DFT results

According to r2SCAN+U, Cu₂Fe₃SbP₆O₂₄ (No. 1) has a convex hull distance ΔE_hull of 43 meV per atom, a density of 3.75 g/cm^3 and a formation energy with SOC of -2.038 eV atom⁻¹. At the r2SCAN+rVV10 level, Nd2B6O10(OH)4·H2O (C2/c) (remark: 4f levels left out) shows a convex hull distance ΔE_hull of 0.0 meV per atom and a density of 3.68 g/cm^3. At the r2SCAN+rVV10 level, Fr2Tl3Br5 (C2/m) shows a convex hull distance ΔE_hull of 55 meV per atom, a density of 5.85 g/cm^3 and a formation energy with SOC of -1.265 eV atom⁻¹. According to r2SCAN+rVV10, Bi₂CeLi₂Na (No. 164) has a convex hull distance ΔE_hull of 0.0 meV per atom, an atomisation energy per atom of 3.11 eV atom⁻¹, a density of 6.52 g/cm^3 and a formation energy with SOC of -0.790 eV atom⁻¹. At the r2SCAN meta-GGA level, Ga₂CaBa₂O₆ (No. 139) shows a convex hull distance ΔE_hull of 65 meV per atom, an atomisation energy per atom of 5.24 eV atom⁻¹ and a density of 5.90 g/cm^3. According to r2SCAN meta-GGA, LiGa(SeO4)2 (C2/m) has a convex hull distance ΔE_hull of 2 meV per atom, an atomisation energy per atom of 3.87 eV atom⁻¹ and a density of 4.23 g/cm^3. At the r2SCAN+U level, CrCu₂YSr₂O₈ (No. 123) shows a convex hull distance ΔE_hull of 71 meV per atom and a density of 5.81 g/cm^3. In the lab, AlAsO4 (P3121) shows a density of 3.36 g/cm³ (trigonal, 293 K, X-ray density). According to r2SCAN meta-GGA, alpha-aluminum arsenate has a convex hull distance ΔE_hull of 0.0 meV per atom, an atomisation energy per atom of 5.15 eV atom⁻¹ and a density of 3.33 g/cm^3.